First-principles data

Bi1 Cu1 F6 in #148, (01-12) surface, top layer F, then 2 F by DFT (r2SCAN) => filled surface states above valence top 0.11 eV, empty surface states below conduction bottom 0.18 eV, tensile surface stress averaged over directions 1.2 N/m
Ag2GeTe3 in Cc by r2SCAN+SOC (remark: The undoped crystal's own electrons and holes change the coefficient by 10 μV/K or more up to 10¹⁹ per cm³ at 300 K, up to 10¹⁹ at 600 K and up to 10²⁰ at 900 K, and the second set's often at heavier doping and lower temperature too. Those values, of which some even have their sign reversed, hang on the gap, and on giving electrons and holes the same relaxation time. r2SCAN usually makes a gap too narrow. HSE06 gives these bands a gap of 0.27 eV) => undoped Seebeck coefficient (300 K) -78 μV/K, undoped Seebeck coefficient (600 K) -50 μV/K, undoped Seebeck coefficient (900 K) -23 μV/K